First-principles data

When rhombohedral Cl3CuSn in R3c is calculated with r2SCAN+rVV10, the density is 3.90 g/cm³, the energy above competing phases is 64 meV/atom and the cohesive energy is 3.23 eV/atom.